First-principles data

With r2SCAN, we obtain for B$_3$C$_3$KN$_2$ in P-6m2, no. 187 a conventional cell volume of 289.4 Å³ and a number of formula units Z of 2.
Calculations on Hf2NiAl3 in R-3m with r2SCAN yield a volume of the unit cell (hexagonal axes) of 290.0 Å³ and a number of atoms in the cell of 18.
With r2SCAN, we obtain for LaRh2GaAs in P4/nmm a conventional cell volume of 185.2 Å³, a number of formula units Z of 2 and a volume per atom of 18.52 Å³.
With PET-OMAD-S+D3(BJ) (machine-learned potential), we obtain for AuC$_8$CuN$_6$ in Cm, no. 8 (remark: doubtful: it relaxed to a cell whose proportions differ from the given one's by over 8%) a unit cell volume of 446.3 Å³ and a number of atoms in the cell of 32.
With LDA, we obtain for MoW$_3$ in Pm-3n, no. 223 a unit-cell volume of 124.4 Å³ and a number of formula units Z of 2.
With r2SCAN, we obtain for BiCa$_4$LaO$_{12}$Ta$_2$ in R3, no. 146 a cell volume (hexagonal axes) of 839.4 Å³, a number of formula units Z of 3 and a volume per atom of 13.99 Å³.
Calculations on Co2Cd2Ge in P-3m1 with rMS-RPBEl yield a cell volume V of 79.55 Å³ and a number of atoms in the cell of 5.
Calculations on BiGe$_2$P$_3$Zn$_2$ in C2, no. 5 with PET-OMAD-S (machine-learned potential) yield a unit cell volume (Z = 2) of 351.5 Å³.
With r2SCAN, we obtain for BaP$_2$Zn$_2$ in P-3m1, no. 164 a unit cell volume (5 atoms) of 110.3 Å³.
Calculations on BaIn in Cmcm, no. 63 with r2SCAN yield a volume of the unit cell (Z = 8) of 583.8 Å³.
With rVV10, we obtain for Te$_4$VW in P-6m2, no. 187 a cell volume (Z = 1) of 159.9 Å³ and a volume per atom of 26.66 Å³.
With LDA, we obtain for Bi$_2$Er$_2$Ni in P-4m2, no. 115 a conventional cell volume of 119.9 Å³ and a number of atoms in the cell of 5.
With r2SCAN, we obtain for tungsten tetraboride in P6$_3$/mmc, no. 194 a conventional cell volume of 82.56 Å³ and a number of atoms in the cell of 10.
With r2SCAN, we obtain for B$_2$FeIr$_5$Mg$_2$ in P4/mbm, no. 127 a unit cell volume of 256.6 Å³, a number of atoms in the cell of 20 and a volume per atom of 12.83 Å³.
With PET-OMAD-S (machine-learned potential), we obtain for gamma-SnF2 in P41212 a unit cell volume (Z = 4) of 210.2 Å³.
With r2SCAN, we obtain for CaGeIrZn in R3m, no. 160 a unit cell volume (hexagonal axes, 12 atoms) of 242.2 Å³ and a volume per atom of 20.18 Å³.
Calculations on discandium carbide in R-3m, no. 166 with r2SCAN yield a unit cell volume (hexagonal axes) of 159.7 Å³ and a number of formula units Z of 3.
Calculations on Nb$_2$O$_7$Sn$_2$ in P1, no. 1 with r2SCAN+rVV10 yield a unit-cell volume (Z = 3) of 469.6 Å³.
Calculations on Ag$_2$HgSeSiTe$_3$ in Cm, no. 8 with r2SCAN+rVV10 yield a unit cell volume (Z = 2) of 468.6 Å³.
With PBE, we obtain for K3PO4 in Cmc21 a volume of the conventional unit cell of 565.8 Å³ and a number of formula units Z of 4.
Calculations on Cd$_3$Mg$_2$O$_5$ in Imm2, no. 44 with SevenNet-0 (machine-learned potential) yield a volume of the conventional unit cell of 300.4 Å³ and a number of formula units Z of 2.
With r2SCAN, we obtain for Be$_2$FeMo$_2$ in P4/mbm, no. 127 a volume of the conventional unit cell of 115.8 Å³, a number of atoms in the cell of 10 and a volume per atom of 11.58 Å³.
With rev-vdW-DF2, we obtain for Mo3S4Se2 in Cm a cell volume V (Z = 2) of 335.6 Å³.
With MACE-MPA-0 (machine-learned potential), we obtain for lutetium(III) selenide in R-3c, no. 167 a cell volume V (hexagonal axes) of 819.5 Å³, a number of atoms in the cell of 30 and a volume per atom of 27.32 Å³.
Calculations on Au$_7$In$_3$ in C2, no. 5 with revTPSS yield a volume of the conventional unit cell (Z = 2) of 364.3 Å³.
Calculations on TiWCo4 in F-43m with PBEsol yield a volume of the conventional unit cell of 279.2 Å³, a number of atoms in the cell of 24 and a volume per atom of 11.64 Å³.
With r2SCAN+rVV10, we obtain for NaLiPb2Br6 in R3 a unit-cell volume (hexagonal axes) of 918.0 Å³ and a number of formula units Z of 3.
Calculations on Li2ZnBr4 in I-4 with PBEsol yield a cell volume V of 370.0 Å³, a number of atoms in the cell of 14 and a volume per atom of 26.43 Å³.
Calculations on AgCu$_2$SbSe$_4$ in I-42m, no. 121 with r2SCAN+rVV10 yield a unit cell volume (16 atoms) of 380.6 Å³.
Calculations on As$_4$Mn$_4$Ni$_3$ in P-43m, no. 215 with r2SCAN yield a unit cell volume (11 atoms) of 168.7 Å³.
With PBEsol, we obtain for AlAs$_6$Ga$_3$In$_2$ in P31m, no. 157 a cell volume of 293.6 Å³ and a number of formula units Z of 1.
Calculations on Ga$_2$Ge$_3$La$_2$ in C2/m, no. 12 with r2SCAN yield a unit-cell volume of 665.8 Å³, a number of formula units Z of 4 and a volume per atom of 23.78 Å³.